Computed values

| formula | symmetry | system | functional | remark | result |
|---|---|---|---|---|---|
| Cu₆HfSc | Pmm2, no. 25 | - | r2SCAN | - | D(EF) 0.43 per eV per atom |
| F₂H₄P₂Sn | C2/m, no. 12 | under biaxial strain of -3% in the (001) plane | PET-OMAD-S+D3(BJ) (machine-learned potential) | without LO-TO splitting | ω_max(Γ) 2411 cm^-1 |
| O₃Sr₂Zn | Pnma, no. 62 | (001) face, top layer Zn, then O, from the bulk band edges | HSE06 | - | surface EA 1.47 eV |
| Cl₂GaInSe₂ | P2₁, no. 4 | - | HSE06 | - | volume 31.1 Å3/atom |
| BiLaSe | I4/mmm, no. 139 | - | r²SCAN+rVV10 | - | Re εr at 633 nm wavelength 5.2; imaginary part of the dielectric function at 633 nm 4.8 |
| Ba₂Co₁₂Si₇ | P6̄, no. 174 | - | r2SCAN | - | worst-axis resistivity scaling figure of merit ρ0 × λ 39.3 ×10⁻¹⁶ Ω m²; current spin polarization 51 % |
| AlPt₅Ti | P4/mmm, no. 123 | - | r2SCAN | - | mean imaginary part of the interband dielectric function from 800 to 2500 nm 19 |
| GaAl2N3 | Cm | - | r²SCAN+rVV10 | - | B0 209 GPa |
| CdH₆RuSr | Cm, no. 8 | - | r2SCAN | - | ⟨dNN⟩ (Sr site, 10-fold coordination) 2.586 angstrom |
| ordered Hf₀.₅Zr₀.₅O₂ | I4̄m2, no. 119 | under biaxial strain of +0.75% in the (001) plane | PBEsol | - | volume 14.1 Å3/atom |
| C₅H₅BrN₂ | P2₁/c, no. 14 | - | r²SCAN+rVV10 shifted to the HSE06 gap | - | static refractive index n(0) 1.84; optical permittivity ε_opt 3.40; 589 nm refractive index 1.90; optical birefringence (λ → ∞) 0.313; Δn(589 nm) 0.357; Abbe number Vd 20 |
| Li₂Sn(OH)₆ (lithium hexahydroxostannate) | P2₁/c, no. 14 | - | r2SCAN | - | EFG tensor eigenvalue Vzz for Li 0.129 ×10²¹ V/m²; η of the EFG at Li 0.61; magnitude of e²qQ/h at the Li site 0.124 MHz; highest nuclear quadrupole resonance frequency of lithium 0.066 MHz; EFG tensor eigenvalue Vzz for Sn 3.48 ×10²¹ V/m²; η of the EFG at Sn 0.36 |